Calculated properties

Compound & Symmetry & Case & Method & Remark & Result \\
\hline
CoAuSe$_2$ & R$\bar{3}$m & valence-band holes & r2SCAN + SOC & The undoped crystal's own electrons and holes change the coefficient by 10 μV/K or more up to 10²⁰ per cm³ at 300 K, up to 10²⁰ at 600 K and up to 10²¹ at 900 K, and the second set's often at heavier doping and lower temperature too. Those values, of which some even have their sign reversed, hang on the overlap, and on giving electrons and holes the same relaxation time. r2SCAN can close a real gap. HSE06 gives these bands a gap of 0.36 eV & S at carrier concentration 1e+18 cm⁻³ and T = 600 K -86 μV/K; S at carrier concentration 1e+19 cm⁻³ and T = 600 K -84 μV/K; S at carrier concentration 1e+20 cm⁻³ and T = 600 K -58 μV/K; S at carrier concentration 1e+21 cm⁻³ and T = 600 K 59 μV/K \\
BaAgAs & P6$_3$/mmc & - & r2SCAN+rVV10 & - & Ba c-axis RMS displacement at 298 K 0.099 Å; 298 K rms displacement ⟨u_⊥c²⟩^(1/2) of barium atoms 0.100 Å; Ag c-axis RMS displacement at 298 K 0.119 Å; 298 K rms displacement ⟨u_⊥c²⟩^(1/2) of silver atoms 0.103 Å; As c-axis RMS displacement at 298 K 0.127 Å; 298 K rms displacement ⟨u_⊥c²⟩^(1/2) of arsenic atoms 0.084 Å \\
Be$_2$SnGeP$_4$ & I$\bar{4}$ & (001) surface plane, terminated by a half-occupied layer of BeSn, with 2 P beneath & DFT-r2SCAN & - & average surface formation energy 1.15 J/m²; E$_{CBM}$ − E$_{SS}$ (lowest unoccupied surface state) 0.33 eV; mean tensile surface stress averaged over in-plane directions 1.9 N/m \\
La$_6$CoGe$_2$S$_{14}$ & P3 & - & DFT-r2SCAN & - & bulk elastic modulus 63 GPa \\
LaSbAs$_2$ & Cm & - & r2SCAN+rVV10 & - & DOS at the Fermi level (SOC included) 0.016 per eV per atom \\
Ag7BiF12 & R-3 & - & DFT-r2SCAN & - & d ln M/d ln V -0.01; modulus of hydrostatic compression 35.5 GPa \\
Cu$_3$Se$_2$F$_2$ & P2$_1$/c & - & DFT-r2SCAN & - & ΔE$_f$ -0.79 eV per atom \\
Tl$_2$MoF$_6$ & P$\bar{3}$m1 & - & r2SCAN+U & - & theoretical E$_{gap}$ 1.84 eV \\
BaNiO₂ & Cmcm, No. 63 & - & r2SCAN+U shifted to the HSE06 gap & - & index of refraction for a-polarized light (589 nm) 2.15; index of refraction along b at a wavelength of 589 nm 2.09; refractive index for 589 nm light polarised parallel to the c-axis 2.34 \\
TiSb$_2$ (titanium diantimonide) & I4/mcm & (112) surface plane & DFT-r2SCAN & - & work function 4.47 eV \\
nine-layer rhombohedral barium ruthenate & - & Bi incorporated on the Ba sublattice (site 2 of 2), 1 in 6 & DFT-HSE06 & doubtful: the cells may differ in a second way, such as a distortion that only some of them made, so their differences needn't come from the stated change & substitution energy 4.03 eV \\
CrPuO$_3$ & Pnma & - & r2SCAN+U shifted to the HSE06 gap & - & index of refraction for a-polarized light (589 nm) 2.36; index of refraction along b at a wavelength of 589 nm 2.39; refractive index for 589 nm light polarised parallel to the c-axis 2.35 \\
Ba$_2$Pt(OH)$_2$S$_2$ & C2/m & - & DFT-r2SCAN & - & V/N 18.9 Å³ per atom \\
skutterudite cobalt triarsenide & - & - & DFT-r2SCAN & - & square root of the per-axis mean-square displacement (MSD) of Co at 0 K 0.035 Å; square root of the per-axis mean-square displacement (MSD) of As at 0 K 0.036 Å \\
α-titanium nitride iodide & - & - & r2SCAN+rVV10 & - & DOS at the Fermi level (SOC included) 0.004 per eV per atom \\
K2Bi2SnS6 & C2/m & - & r2SCAN+rVV10 & - & ΔE$_f$ -0.82 eV per atom \\